Calculated properties

## C₃H₇ClOSn (P2₁/c)
r²SCAN+rVV10 results
hole effective mass at 2 degrees from the crystallographic c direction: 2.6 mₑ
b-axis hole effective mass: 7.7 mₑ
hole effective mass mh* at 2° from the (100) normal: 9.1 mₑ

## TmDy₃Li₄S₈ (R-3m)
r2SCAN meta-GGA results
mh* (ab plane): 2.2 mₑ
hole effective mass along c: 0.45 mₑ

## CaGeO₃ (R-3)
r2SCAN meta-GGA results
mh* (ab plane): 3.0 mₑ
hole effective mass along c: 5.6 mₑ

## SmNdNa₂S₄ (P2/m)
r2SCAN meta-GGA results
effective hole mass mh along the reciprocal axis a*: 0.98 mₑ
b-axis hole effective mass: 1.9 mₑ
hole effective mass along c: 1.9 mₑ

## NiZnF₄ (P-1)
r²SCAN+U results
hole effective mass along a direction 25° from [101]: 3.5 mₑ
hole effective mass along a direction 12° from [1−1−1]: 8.1 mₑ

## B₂P₂N₂Br₄Cl₆ (Cmce)
r²SCAN+rVV10 results
b-axis hole effective mass: 5.7 mₑ
mh* (∥ a): 7.7 mₑ

## Li3Ge3P7 (P21/m)
r2SCAN meta-GGA results
b-axis hole effective mass: 0.20 mₑ
hole effective mass along a direction 4° from [10−1]: 1.1 mₑ
hole effective mass along a direction 25° from [101]: 4.9 mₑ

## TiFe₂Ba₃O₈ (Ama2)
r²SCAN+U results
b-axis hole effective mass: 2.6 mₑ
hole effective mass along c: 5.2 mₑ

## GaScZnO₄ (Imma)
r2SCAN meta-GGA results
mh* (∥ a): 1.2 mₑ
hole effective mass along c: 2.6 mₑ
b-axis hole effective mass: 3.9 mₑ

## RaSr3Br8 (I4/mmm)
r²SCAN+rVV10 results
mh* (ab plane): 1.1 mₑ
hole effective mass along c: 0.86 mₑ

## K2InSi4O10(OH) (P21/m)
r2SCAN meta-GGA results
b-axis hole effective mass: 3.6 mₑ
hole effective mass at 2 degrees from the crystallographic c direction: 14 mₑ

## MnNaKH₉ (Pnma)
r2SCAN meta-GGA results
b-axis hole effective mass: 3.3 mₑ
mh* (∥ a): 6.4 mₑ